DFT-r2SCAN gives Sc6Mg2CO (Fm-3m) an intraband plasma frequency of 1.22 eV, a √⟨v_F²⟩ of 1.13 ×10⁵ m/s and a ρ_0 × λ of 45.2 ×10⁻¹⁶ Ω m².
r2SCAN+rVV10 predicts that Sn3GeTe4 (R3m) has an energy offset between the first and second valence bands of 0.00 eV.
HISS gives SrBa3Au4 (P3m1) (on the lattice of SrCa3Au4) a computed energy gap of 0.00 eV.
r2SCAN+U predicts that Na3Mn3GeO8 (C2/m) has a number of 3d electrons per manganese atom in filled states of 4.9, a DOS-weighted average of E − E_VBM over occupied Mn 3d states of -3.70 eV, a number of 4s electrons per germanium atom in filled states of 0.6, a DOS-weighted average of E − E_VBM over occupied Ge 4s states of -7.88 eV, a number of 4p electrons per germanium atom in filled states of 0.9 and a DOS-weighted average of E − E_VBM over occupied Ge 4p states of -5.19 eV.